First-principles data

Q: What does DFT-r2SCAN give for YMn4Ga4Al4 [No. 139]?
A: The Y magnetic moment is -0.13 μ_B, the Mn magnetic moment is 2.93 μ_B, the Ga magnetic moment is -0.06 μ_B and the Al magnetic moment is -0.08 μ_B.

Q: What does r2SCAN with HSE06 band edges give for a substitutional antimony impurity at the germanium site (SbGe) in zinc-blende Ge0.5Si0.5 [No. 216] (in the growth that favours it most) (remark: further charges may be stable)?
A: The formation energy (charge +1, Fermi level at VBM) is 0.35 eV and the formation energy (charge 0, Fermi level at VBM) is 1.43 eV.

Q: What does DFT-r2SCAN give for Cd3ZnO4 [P-43m] (-1% biaxial strain in the (110) plane)?
A: The ΔE vs. the undeformed cell is 1.147 meV atom⁻¹ and the mean in-plane stress (negative in compression) is -1.198 GPa.

Task: estimate the r2SCAN+rVV10 result for KPbP [No. 186].
Answer: energy above the convex hull 5 meV atom⁻¹, E_coh 2.92 eV per atom, volumetric mass density 5.02 g/cm3 and formation enthalpy with spin-orbit coupling -0.374 eV per atom

Q: What does r2SCAN+rVV10, from the Fermi surface give for Y4Te3I [No. 65]?
A: The mean intraband plasma frequency is 3.40 eV.

Q: What does r2SCAN+rVV10 give for Rb4Ce3YS8 [No. 166]?
A: The minimum Y–S interatomic distance is 2.79 Å, the minimum Ce–S interatomic distance is 2.86 Å and the minimum Rb–S interatomic distance is 3.32 Å.

Task: estimate the r2SCAN with spin–orbit coupling result for Ba2P7Br [P21/m].
Answer: Seebeck coefficient S of the undoped material in its most conductive direction at 900 K 491 μV K⁻¹, undoped Seebeck coefficient along the second-best conducting direction at 900 K -806 μV K⁻¹ and S (undoped, third-best conducting axis, 900 K) -1013 μV K⁻¹

Task: estimate the r2SCAN with spin–orbit coupling result for holes in AgAuS [P21/m] (remark: The undoped crystal's own electrons and holes change the coefficient by 10 μV/K or more up to 10¹⁸ per cm³ at 600 K and up to 10¹⁹ at 900 K, and the second set's often at heavier doping and lower temperature too. Those values, of which some even have their sign reversed, hang on the gap, and on giving electrons and holes the same relaxation time. r2SCAN usually makes a gap too narrow. HSE06 gives these bands a gap of 0.75 eV).
Answer: maximum S²σ/τ at 900 K for abs(S) ≥ 100 μV/K 36 ×10¹⁰ W/(m K² s)

Task: estimate the r2SCAN+U+rVV10 result for NiV2S4 [No. 164].
Answer: exfoliation energy per unit area 23.4 meV Å⁻² and exfoliation energy per unit area without the van der Waals term 4.21 meV Å⁻²

Task: estimate the r2SCAN-L result for Nb3V3C4 [No. 38].
Answer: N(E) within ~0.4 eV of EF 0.530 states/eV per atom and E_mix (ref. Nb3C2 and V3C2, both P4/mbm) 140.9 meV atom⁻¹

Q: What does DFT-PBEsol give for Mn2Sn [No. 129] (remark: doubtful)?
A: The softest optical mode frequency at q = 0 (negative if unstable) is 96.87 1/cm.

Q: What does r2SCAN with HSE06 band edges give for a ScPd2Ga contact on c-BN (110) (remark: this method failed its lab check)?
A: The n-SBH is 2.74 eV and the p-SBH is 3.04 eV.

Task: estimate the r2SCAN+U result for CaNiGe2O6 [No. 14].
Answer: average QTAIM charge of Ca 1.65 e, average QTAIM charge of Ni 1.36 e, average QTAIM charge of Ge 2.46 e and average QTAIM charge of O -1.32 e

Q: What does r2SCAN+rVV10 give for NbOBr2Cl [No. 5]?
A: The energy above the convex hull is 1 meV atom⁻¹, the E_coh is 4.48 eV per atom and the volumetric mass density is 4.05 g/cm3.

Q: What does r2SCAN+U give for KMgNiAtO6 [No. 149]?
A: The ΔE to next VB (same spin) is 0.00 eV.

Q: What does r2SCAN+rVV10 give for a (110)-oriented surface of K2NaInSb2 [No. 64] (terminated by K over Sb and In, from the bulk band edges)?
A: The surface ionization energy is 3.81 eV.